DFT results

Al2Ga2SbAs3 (space group Cmm2) by GFN1-xTB (tight binding) → cell volume V 382.5 Å³, number of formula units Z 2, volume per atom 23.91 Å³
ZnAl2SnSb4 (space group I-42m) by r2SCAN+SOC → cell volume V (Z = 2) 487.7 Å³, volume per atom 30.48 Å³
CrVO4 (space group Cc) by PBE → cell volume V (Z = 4) 242.2 Å³
PdNi (space group C2/m, monoclinic) by PBE → cell volume V (Z = 4) 105.9 Å³, volume per atom 13.24 Å³
Nd2Pt8Si (space group Amm2, orthorhombic) by r2SCAN → cell volume V 405.7 Å³, number of formula units Z 2
lead hafnate (PbHfO3) (space group R3m, rhombohedral) by optB88-vdW → cell volume V (hexagonal axes, 15 atoms) 217.7 Å³
LaZrGe (space group Fmmm, orthorhombic) by r2SCAN → cell volume V 612.3 Å³, number of atoms in the cell 24, volume per atom 25.51 Å³
ordered MgRuSn0.5Ge0.5 (space group P4mm, tetragonal) by r2SCAN → cell volume V 111.9 Å³, number of atoms in the cell 6